We ran G₀W₀@r²SCAN on tetragonal Ga₂GeTe (I4̄2d, #122) and found that its calculated E_g^G₀W₀ is 1.18 eV.

We ran G₀W₀@r²SCAN on orthorhombic CsTbZnSe₃ (Cmcm, #63) (remark: 4f levels left out) and found that its calculated E_g^G₀W₀ is 3.79 eV.